DFT results

formula & symmetry & system & functional & remark & E(0/2+) - E_VBM [eV] & E_CBM - E(0/2+) [eV] \\
\hline
monoclinic TiGeO4 & P21/c & missing oxygen atom (v_O), Wyckoff 4e, x = 0.35, y = 0.7, z = 0.66 & r2SCAN with HSE06 band edges & further charges may be stable & 2.87 & 0.35 \\